Simulation summary

CuAl (R-3m); DFT-r2SCAN; unit cell volume (hexagonal axes) 79.93 Å³; number of atoms in the cell 6; volume per atom 13.32 Å³
SrTiO3 (R3m); PBEsol+U (remark: doubtful); conventional cell volume (hexagonal axes) 178.2 Å³; number of formula units Z 3
hcp copper; DFT-PBEsol; unit cell volume (2 atoms) 22.74 Å³
TiNb2WSe8 (Pmm2); r²SCAN+D3(BJ); unit cell volume 261.8 Å³; number of formula units Z 1
Zr4CN3 (Pm-3m); DFT-r2SCAN; cell volume V (Z = 1) 98.42 Å³; volume per atom 12.30 Å³
Tl2HgTe2 (Pbam); r²SCAN+rVV10; unit cell volume 342.1 Å³; number of atoms in the cell 10
TaVTe2 (R-3m); SevenNet-l3i5 (machine-learned potential) (remark: doubtful: it relaxed to a cell whose proportions differ from the given one's by over 8%); unit-cell volume (hexagonal axes) 271.1 Å³; number of atoms in the cell 12
Mg2Pb3Se5 (I4/mmm); DFT-PBE; unit cell volume (Z = 2) 538.1 Å³
Co2Ni (C2/m); DFT-r2SCAN; cell volume V 127.8 Å³; number of formula units Z 4
Sr2Ag3 (Immm); DFT-HSE06 (remark: doubtful: it relaxed to a cell whose proportions differ from the given one's by over 8%); unit-cell volume 284.9 Å³; number of atoms in the cell 10
RbSnP (R3m); WC; cell volume (hexagonal axes, 9 atoms) 278.8 Å³; volume per atom 30.98 Å³
BAl3P3As (Pmm2); DFT-r2SCAN; conventional cell volume 149.5 Å³; number of formula units Z 1